Calculated properties

Calculations on PTeZr2 (R3m) with r2SCAN yield a convex hull distance ΔE_hull of 76 meV/atom, an atomization energy per atom of 5.56 eV atom⁻¹, a D(EF) of 0.52 per eV per atom, a Sommerfeld constant without mass enhancement of 4.92 mJ/(mol K²), a volumetric mass density of 6.57 g/cm³ and a spin-orbit-corrected formation energy per atom of -1.294 eV atom⁻¹.

Calculations on La2RhIr (Amm2) with r2SCAN yield a convex hull distance ΔE_hull of 48 meV/atom, an atomization energy per atom of 5.86 eV atom⁻¹, a D(EF) of 0.26 per eV per atom, a Sommerfeld constant without mass enhancement of 2.48 mJ/(mol K²), a volumetric mass density of 10.01 g/cm³ and a spin-orbit-corrected formation energy per atom of -0.737 eV atom⁻¹.

With r2SCAN, we obtain for AlCuZr4 (I422) a convex hull distance ΔE_hull of 28 meV/atom, an atomization energy per atom of 5.28 eV atom⁻¹, a D(EF) of 0.68 per eV per atom, a Sommerfeld constant without mass enhancement of 9.54 mJ/(mol K²) and a volumetric mass density of 6.32 g/cm³.

With r2SCAN, we obtain for BaGa2Pd2 (C2/c) a convex hull distance ΔE_hull of 15 meV/atom, an atomization energy per atom of 3.91 eV atom⁻¹, a D(EF) of 0.41 per eV per atom, a Sommerfeld constant without mass enhancement of 4.85 mJ/(mol K²) and a volumetric mass density of 7.29 g/cm³.

With r2SCAN, we obtain for BaGeSn (P63/mmc) a convex hull distance ΔE_hull of 33 meV/atom, an atomization energy per atom of 3.69 eV atom⁻¹, a D(EF) of 0.10 per eV per atom, a Sommerfeld constant without mass enhancement of 0.69 mJ/(mol K²), a volumetric mass density of 5.71 g/cm³ and a spin-orbit-corrected formation energy per atom of -0.630 eV atom⁻¹.

Calculations on Ag5Au5Pt2 (C2/m) with r2SCAN yield a convex hull distance ΔE_hull of 21 meV/atom, an atomization energy per atom of 3.62 eV atom⁻¹, a D(EF) of 0.25 per eV per atom, a Sommerfeld constant without mass enhancement of 7.0 mJ/(mol K²), a volumetric mass density of 15.62 g/cm³ and a spin-orbit-corrected formation energy per atom of -0.042 eV atom⁻¹.

Calculations on INbS4 (C2/c) with r2SCAN+rVV10 yield a convex hull distance ΔE_hull of 16 meV/atom, an atomization energy per atom of 4.06 eV atom⁻¹, a D(EF) of 0.07 per eV per atom, a Sommerfeld constant without mass enhancement of 1.02 mJ/(mol K²), a volumetric mass density of 3.73 g/cm³ and a spin-orbit-corrected formation energy per atom of -0.642 eV atom⁻¹.

Calculations on CuNb2Si2 (Immm) with r2SCAN yield a convex hull distance ΔE_hull of 24 meV/atom, an atomization energy per atom of 5.77 eV atom⁻¹, a D(EF) of 0.42 per eV per atom, a Sommerfeld constant without mass enhancement of 4.95 mJ/(mol K²) and a volumetric mass density of 7.00 g/cm³.

Calculations on Cu5InPt6 (P2/m) with r2SCAN yield a convex hull distance ΔE_hull of 19 meV/atom, an atomization energy per atom of 4.91 eV atom⁻¹, a D(EF) of 0.41 per eV per atom, a Sommerfeld constant without mass enhancement of 11.6 mJ/(mol K²), a volumetric mass density of 15.71 g/cm³ and a spin-orbit-corrected formation energy per atom of -0.228 eV atom⁻¹.

Calculations on Co3Ir3Nb2 (P-6m2) with r2SCAN yield a convex hull distance ΔE_hull of 9 meV/atom, an atomization energy per atom of 6.44 eV atom⁻¹, a D(EF) of 0.49 per eV per atom, a Sommerfeld constant without mass enhancement of 9.28 mJ/(mol K²), a volumetric mass density of 14.1 g/cm³ and a spin-orbit-corrected formation energy per atom of -0.385 eV atom⁻¹.

With r2SCAN, we obtain for Ag3BaSn (I4mm) a convex hull distance ΔE_hull of 61 meV/atom, an atomization energy per atom of 3.07 eV atom⁻¹, a D(EF) of 0.36 per eV per atom, a Sommerfeld constant without mass enhancement of 4.30 mJ/(mol K²), a volumetric mass density of 7.36 g/cm³ and a spin-orbit-corrected formation energy per atom of -0.288 eV atom⁻¹.

Calculations on Al2Ni2Pd (P4/mbm) with r2SCAN yield a convex hull distance ΔE_hull of 102 meV/atom, an atomization energy per atom of 4.70 eV atom⁻¹, a D(EF) of 0.39 per eV per atom, a Sommerfeld constant without mass enhancement of 4.55 mJ/(mol K²) and a volumetric mass density of 7.32 g/cm³.

Calculations on AlCu3Y2Zn4 (P-4m2) with r2SCAN yield a convex hull distance ΔE_hull of 77 meV/atom, an atomization energy per atom of 3.26 eV atom⁻¹, a D(EF) of 0.50 per eV per atom, a Sommerfeld constant without mass enhancement of 11.8 mJ/(mol K²) and a volumetric mass density of 6.42 g/cm³.

With r2SCAN, we obtain for Ni2Pt3Au (P4/mmm) a convex hull distance ΔE_hull of 34 meV/atom, an atomization energy per atom of 5.03 eV atom⁻¹, a D(EF) of 0.86 per eV per atom, a Sommerfeld constant without mass enhancement of 12.18 mJ/(mol K²), a volumetric mass density of 17.5 g/cm³ and a spin-orbit-corrected formation energy per atom of -0.063 eV atom⁻¹.

With r2SCAN, we obtain for Zr3Ir6Si5 (Pmmn) a convex hull distance ΔE_hull of 42 meV/atom, an atomization energy per atom of 6.95 eV atom⁻¹, a D(EF) of 0.42 per eV per atom, a Sommerfeld constant without mass enhancement of 14.0 mJ/(mol K²), a volumetric mass density of 11.84 g/cm³ and a spin-orbit-corrected formation energy per atom of -0.991 eV atom⁻¹.

Calculations on LaO6PtSr2 (Fm-3m) with r2SCAN yield a convex hull distance ΔE_hull of 118 meV/atom, an atomization energy per atom of 5.34 eV atom⁻¹, a D(EF) of 0.40 per eV per atom, a Sommerfeld constant without mass enhancement of 9.4 mJ/(mol K²), a volumetric mass density of 6.58 g/cm³ and a spin-orbit-corrected formation energy per atom of -2.339 eV atom⁻¹.

Calculations on GePd4Se8 (R-3m) with r2SCAN yield a convex hull distance ΔE_hull of 88 meV/atom, an atomization energy per atom of 3.38 eV atom⁻¹, a D(EF) of 0.42 per eV per atom, a Sommerfeld constant without mass enhancement of 12.9 mJ/(mol K²) and a volumetric mass density of 6.50 g/cm³.

With r2SCAN, we obtain for AgMgSi2Sr (I-4m2) a convex hull distance ΔE_hull of 10 meV/atom, an atomization energy per atom of 3.52 eV atom⁻¹, a D(EF) of 0.21 per eV per atom, a Sommerfeld constant without mass enhancement of 2.45 mJ/(mol K²) and a volumetric mass density of 4.35 g/cm³.

With r2SCAN, we obtain for Pt2Sc2Zn15 (R-3m) a convex hull distance ΔE_hull of 43 meV/atom, an atomization energy per atom of 2.51 eV atom⁻¹, a D(EF) of 0.42 per eV per atom, a Sommerfeld constant without mass enhancement of 18.8 mJ/(mol K²), a volumetric mass density of 8.51 g/cm³ and a spin-orbit-corrected formation energy per atom of -0.322 eV atom⁻¹.

Calculations on ZrTi4Ir (C2/m) with r2SCAN yield a convex hull distance ΔE_hull of 59 meV/atom, an atomization energy per atom of 5.64 eV atom⁻¹, a D(EF) of 0.89 per eV per atom, a Sommerfeld constant without mass enhancement of 12.60 mJ/(mol K²), a volumetric mass density of 7.60 g/cm³ and a spin-orbit-corrected formation energy per atom of -0.383 eV atom⁻¹.

With r2SCAN, we obtain for Ge2Hf3Ni4Si2 (Immm) a convex hull distance ΔE_hull of 0.0 meV/atom, an atomization energy per atom of 5.79 eV atom⁻¹, a D(EF) of 0.22 per eV per atom, a Sommerfeld constant without mass enhancement of 5.8 mJ/(mol K²), a volumetric mass density of 10.31 g/cm³ and a spin-orbit-corrected formation energy per atom of -0.807 eV atom⁻¹.

Calculations on La4As3S (P2/c) with r2SCAN+rVV10 yield a convex hull distance ΔE_hull of 2 meV/atom, an atomization energy per atom of 5.67 eV atom⁻¹, a D(EF) of 0.27 per eV per atom, a Sommerfeld constant without mass enhancement of 5.04 mJ/(mol K²) and a volumetric mass density of 5.94 g/cm³.

With r2SCAN, we obtain for CoGaHfNi (F-43m) a convex hull distance ΔE_hull of 23 meV/atom, an atomization energy per atom of 5.16 eV atom⁻¹, a D(EF) of 0.20 per eV per atom, a Sommerfeld constant without mass enhancement of 1.88 mJ/(mol K²), a volumetric mass density of 11.01 g/cm³ and a spin-orbit-corrected formation energy per atom of -0.512 eV atom⁻¹.

Calculations on Ca5Mg6Y (Immm) with r2SCAN yield a convex hull distance ΔE_hull of 19 meV/atom, an atomization energy per atom of 2.15 eV atom⁻¹, a D(EF) of 0.76 per eV per atom, a Sommerfeld constant without mass enhancement of 21.6 mJ/(mol K²) and a volumetric mass density of 1.97 g/cm³.